{"compound": "tetragonal CdSiAs2(101) covered by hexagonal InGaO3(11-20)", "method": "r2SCAN+rVV10 with HSE06 band edges", "VBO (InGaO3 − CdSiAs2) [eV]": -2.69, "CBO (InGaO3 − CdSiAs2) [eV]": -0.85}
{"compound": "Rb3K3CdBr8", "space_group": "R-3m", "method": "r2SCAN+rVV10 shifted to the HSE06 gap", "static refractive index n(0)": 1.63, "electronic contribution to the dielectric constant": 2.66, "refractive index at 589 nm": 1.66, "optical anisotropy Δn in the long-wavelength limit": 0.003, "Δn at 589 nm": 0.003, "V-number": 33}
{"compound": "monoclinic Cu2NiPaO6", "space_group": "C2/c, #15", "method": "r2SCAN+U", "magnetic moment [μB/atom]": 0.00}
{"compound": "rhombohedral NaNO3(10-11) covered by hexagonal CuAlO2(11-20)", "method": "r2SCAN+rVV10 with HSE06 band edges", "VBO (CuAlO2 − NaNO3) [eV]": 3.21, "CBO (CuAlO2 − NaNO3) [eV]": 1.58}
{"compound": "hexagonal NbSe2(0001) on a rhombohedral Te4O9(0001) substrate", "method": "r2SCAN+rVV10", "remark": "this method failed a lab check: work of separation", "work of separation (WoS) [J m-2]": 0.310}
{"compound": "tetragonal BaPb3Br4F4", "space_group": "P4mm, #99", "method": "DFT-r2SCAN", "shortest Pb–F bond length [Å]": 2.56, "shortest Ba–F bond length [Å]": 2.63, "shortest Pb–Br bond length [Å]": 3.24, "shortest Ba–Br bond length [Å]": 3.30}
{"compound": "tetragonal Sc2Mg2Zr", "space_group": "I4/mmm, #139", "method": "DFT-r2SCAN", "formation enthalpy [eV/atom]": -0.04}
{"compound": "orthorhombic CaPb2PtO6", "space_group": "Cmmm, #65", "method": "DFT-r2SCAN", "ρλ along the worst axis [×10⁻¹⁶ Ω m²]": 348}
{"compound": "hexagonal Ba2Mg6Au3", "space_group": "P-62m, #189", "method": "DFT-r2SCAN", "mean Bader effective charge QB of Ba [e]": 1.23, "mean Bader effective charge QB of Mg [e]": 0.88, "mean Bader effective charge QB of Au [e]": -2.58}
{"compound": "tetragonal YTi2N3", "space_group": "I4/mmm, #139", "system": "external pressure of 4.5 GPa", "method": "DFT-HSE06", "density of states N(E) averaged over approximately EF ± 0.2 eV [states/eV per atom]": 0.278}
{"compound": "monoclinic SrGa2Si2O8", "space_group": "P21/c, #14", "system": "gallium-on-strontium antisite, in the growth environment that most promotes this defect", "method": "r2SCAN with HSE06 band edges", "E_form (EF at midgap) [eV]": 2.90}
{"compound": "cubic CdS(110) contacted by tetragonal ZrH2(112)", "method": "r2SCAN+rVV10 with HSE06 band edges", "remark": "this method failed a lab check: a barrier's change between two metals on one substrate", "n-type Schottky barrier [eV]": -0.02, "p-type Schottky barrier [eV]": 2.13}